Within PBE+D3, beta-SbO2 (C2/c) is found to have a unit cell volume of 315.2 Å³, a number of atoms in the cell of 24 and a volume per atom of 13.13 Å³.